Within r2SCAN, PdZr<sub>3</sub>S (Cmcm) is found to have a bulk elastic modulus of 135 GPa.
PbSi2Ge2 (Cm) was studied in PET-MAD-S 1.6 (machine-learned potential), where its softest optical mode frequency at q = 0 (negative if unstable) equals 43.18 1/cm.